At the r2SCAN meta-GGA level, Y3Cu4Ga2 (C2/m) shows an energy above the ground-state hull of 27 meV atom⁻¹, an energy of cohesion of 4.18 eV/atom, a DOS at the Fermi level of 0.66 per eV per atom, a Sommerfeld parameter γ from the bare DOS at E$_F$ of 13.95 mJ/(mol K²) and a density of 6.50 g/cm^3.
According to r2SCAN+rVV10, Y5Al2Bi2 (Cmce) has an energy above the ground-state hull of 0.0 meV atom⁻¹, an energy of cohesion of 4.58 eV/atom, a DOS at the Fermi level of 0.33 per eV per atom, a Sommerfeld parameter γ from the bare DOS at E$_F$ of 7.02 mJ/(mol K²), a density of 6.03 g/cm^3 and an E$_{form}$ (SOC) of -0.755 eV/atom.
At the r2SCAN meta-GGA level, Sr$_3$Ga$_2$Al$_4$ (P$\bar{6}$m2) shows an energy above the ground-state hull of 20 meV atom⁻¹, an energy of cohesion of 3.21 eV/atom, a DOS at the Fermi level of 0.35 per eV per atom, a Sommerfeld parameter γ from the bare DOS at E$_F$ of 7.38 mJ/(mol K²) and a density of 3.45 g/cm^3.
At the r2SCAN meta-GGA level, Zr$_2$Se (P6$_3$/mmc) shows an energy above the ground-state hull of 41 meV atom⁻¹, an energy of cohesion of 5.65 eV/atom, a DOS at the Fermi level of 0.47 per eV per atom, a Sommerfeld parameter γ from the bare DOS at E$_F$ of 3.30 mJ/(mol K²) and a density of 6.60 g/cm^3.